PET-OMAD-S (machine-learned potential) run on MgTaRh2 (P4/mmm) finished: conventional cell volume = 61.01 Å³, number of atoms in the cell = 4
HSE06+D3 run on szomolnokite (FeSO₄·H₂O) (C2/c, monoclinic) (remark: D3 may have made this false) finished: conventional cell volume (Z = 4) = 359.6 Å³, volume per atom = 9.990 Å³
r2SCAN+rVV10 run on rhombohedral TiNiF₆ (R3̄, rhombohedral) finished: conventional cell volume (hexagonal axes, Z = 3) = 284.6 Å³, volume per atom = 11.86 Å³
r²SCAN run on orthorhombic Cu₃PdLa₃ (Imm2, orthorhombic) finished: conventional cell volume = 332.9 Å³, number of formula units Z = 2
GGA-PBEsol run on monoclinic Ni₂FeTe₄ (C2/m, monoclinic) finished: conventional cell volume = 268.2 Å³, number of atoms in the cell = 14
MACE-MPA-0 (machine-learned potential) run on tetragonal ZrHfS₄ (I4̄m2, tetragonal) finished: conventional cell volume = 284.8 Å³, number of formula units Z = 2
r²SCAN run on orthorhombic Ni₂TbLaSi₄ (Amm2, orthorhombic) finished: conventional cell volume = 278.4 Å³, number of atoms in the cell = 16, volume per atom = 17.40 Å³
r2SCAN-L run on Sr2Ir2GaSi (P4mm) finished: conventional cell volume = 139.1 Å³, number of atoms in the cell = 6, volume per atom = 23.18 Å³
r2SCAN+rVV10 run on monoclinic C₇H₅N (Pc, monoclinic) finished: conventional cell volume = 261.8 Å³, number of formula units Z = 2
GGA-PBEsol run on trigonal Tl₂Se (P3̄m1, trigonal) finished: conventional cell volume (Z = 1) = 92.55 Å³
HSEsol+SOC run on trigonal Ge₂SnS₂Te (P3m1, trigonal) finished: conventional cell volume (6 atoms) = 140.3 Å³, volume per atom = 23.39 Å³
r²SCAN run on cubic ZnRhNiCo (F4̄3m, cubic) finished: conventional cell volume = 197.4 Å³, number of atoms in the cell = 16, volume per atom = 12.34 Å³